Calculated properties

| crystal | theory | unit cell volume [Å³] | number of atoms in the cell | volume per atom [Å³] |
|---|---|---|---|---|
| orthorhombic ruthenium diboride | DFT (r2SCAN) | 53.76 | 6 | 8.960 |